First-principles data

According to r²SCAN, α-V3S has a conventional cell volume of 399.7 Å³, a number of formula units Z of 8 and a volume per atom of 12.49 Å³.

According to HSE, ordered Mn2In0.5Al0.5 [Cmmm] (remark: doubtful: it relaxed to a cell whose proportions differ from the given one's by over 8%) has a conventional cell volume (12 atoms) of 149.0 Å³.

At the GGA-PBEsol level, AlNb2 [I4/mmm] shows a conventional cell volume of 102.0 Å³ and a number of formula units Z of 2.

At the GGA-PBEsol level, GaAlIr2 [P4/mmm] shows a conventional cell volume of 54.35 Å³ and a number of formula units Z of 1.

According to HSE, Al8P2S9 [C2] has a conventional cell volume (Z = 2) of 833.3 Å³.

According to PET-OMat-S (machine-learned potential), rock-salt AlP [Fm-3m] has a conventional cell volume of 129.8 Å³ and a number of formula units Z of 4.

At the r²SCAN+rVV10 level, Cs4Sn7Sb12 [P-43n] shows a conventional cell volume (46 atoms) of 1576 Å³ and a volume per atom of 34.27 Å³.

At the HSE level, CuPt6Sb [Fm-3m] shows a conventional cell volume of 491.8 Å³ and a number of atoms in the cell of 32.

According to r²SCAN, Ag2Sb [C2/c] has a conventional cell volume (12 atoms) of 247.6 Å³ and a volume per atom of 20.63 Å³.

According to r²SCAN, Ba8IrPdPt2 [Cmmm] has a conventional cell volume (24 atoms) of 1035 Å³.

At the PBE+U level, Fe6SiO8 [P63mc] shows a conventional cell volume (Z = 2) of 455.7 Å³.

At the r²SCAN level, Ga6P2AsSb3 [Pm] shows a conventional cell volume (12 atoms) of 298.0 Å³ and a volume per atom of 24.83 Å³.

According to GGA-PBEsol, Ag6Co2TiZr7 [I4mm] has a conventional cell volume of 570.0 Å³ and a number of formula units Z of 2.

At the GGA-PBEsol level, Sc2VFeO6 [P21/c] (remark: doubtful) shows a conventional cell volume (20 atoms) of 198.3 Å³.

At the HSE level, Al2InPSb2 [Imm2] shows a conventional cell volume (Z = 2) of 333.8 Å³.

According to GGA-PBEsol, La2YAlO6 [P3m1] has a conventional cell volume (Z = 1) of 137.1 Å³ and a volume per atom of 13.71 Å³.